First-principles data

Q: What does OFR2 give for Fe₂Mn₃Pt (P3m1) (remark: not the ground state)?
A: The total magnetic moment per atom is 2.78 μB per atom.

Task: estimate the r²SCAN+U result for Mn3(PO4)2 (P21/c).
Answer: bulk modulus B 88 GPa

Experiment gives SnCl2 (Pnma) a band gap of 3.9 eV.
Q: What does evGW@r²SCAN give for SnCl2 (C2/m)?
A: The calculated band-gap energy is 3.62 eV.

Task: estimate the r²SCAN+rVV10 result for Ba₂Bi₃Sb₂ (C2/m).
Answer: ΔHf -0.64 eV/atom

Task: estimate the DFT-r2SCAN result for Ca2Au5Ga3 (P-4m2).
Answer: ħω_p 5.00 eV, rms electron group velocity at EF 7.49 ×10⁵ m/s, resistivity–mean free path product (ρλ) 16.6 ×10⁻¹⁶ Ω m², smallest principal plasma frequency 3.39 eV, ωp,max 5.64 eV and figure of merit ρλ along the optimal transport axis 13.2 ×10⁻¹⁶ Ω m²

Task: estimate the r²SCAN+rVV10 result for C₈H₇CuIN₃ (P1̄).
Answer: magnitude of CQ(I) 199 MHz and maximum iodine nuclear quadrupole resonance (NQR) frequency 58.9 MHz

Q: What does DFT-r2SCAN give for post-perovskite magnesium metagermanate (biaxially strained by -0.5% in the (001) plane)?
A: The electron effective mass m* is 0.31 m_0.

When BaO7Si2V (suzukiite) is measured, the refractive index is 1.739 (at 589 nm, single value).
Q: What does r²SCAN+U shifted to the HSE06 gap give for bavsiite (BaO₇Si₂V)?
A: The n⊥c (λ = 589 nm) is 1.73 and the refractive index for 589 nm light polarised parallel to the c-axis is 1.85.

Task: estimate the r²SCAN+rVV10 result for cubic C(100) deposited on orthorhombic Ba₂ZnSb₂(010).
Answer: work of separation W_sep 1.04 J/m², shortest nearest-neighbour distance across the interface 2.26 Å and interface dipole potential 2.59 eV

Task: estimate the r²SCAN with HSE06's opening result for SiO₂(amorphous)/HfO₂(largely crystalline) with a layer of 50% Mg–50% Nb mixed oxide containing 10.9×10¹⁴ cations/cm² (remark: a learned potential made the glass; this method failed its lab check).
Answer: calculated energy gap of the slab 4.095 eV

Q: What does DFT-HSE06 give for B_Si–B_Si in α-quartz silica (remark: the host may rearrange around B_Si–B_Si(0); shallow levels aren't counted)?
A: The highest stable charge state is 0 e.

Q: What does DFT-r2SCAN give for B₂Co₇Y₃ (P6₃/mmc)?
A: The dNN(Co–B) is 2.07 Å, the minimum Co–Co interatomic distance is 2.53 Å, the dNN(Y–B) is 2.93 Å and the dNN(Y–Co) is 2.93 Å.

Q: What does DFT-r2SCAN give for In_Sn (site 7 of 8) in ordered Sn₀.₅Ge₀.₁₈₇₅Si₀.₃₁₂₅ (Pm) (substituted fraction x = 1/16)?
A: The substitution energy is 0.00 eV.

Q: What does DFT-r2SCAN give for In₃IrLa₃Si₂ (P6̄2m)?
A: The ħω_p is 2.39 eV, the rms electron group velocity at EF is 4.49 ×10⁵ m/s, the resistivity–mean free path product (ρλ) is 39.5 ×10⁻¹⁶ Ω m², the smallest principal plasma frequency is 2.02 eV, the ωp,max is 3.00 eV and the figure of merit ρλ along the optimal transport axis is 23.0 ×10⁻¹⁶ Ω m².

Q: What does DD-RSH-CAM give for V_Te in As₂CuGa₃Te₂ (P4̄m2) (remark: further charges may be stable)?
A: The (2-/0) charge transition level above the VBM is 0.62 eV and the (2-/0) charge transition level below the CBM is 0.52 eV.

Task: estimate the HISS result for Ga₂Sr₂Zn (C2/m).
Answer: density of electronic states g(E) within roughly 0.4 eV on either side of the Fermi level 0.479 states/eV per atom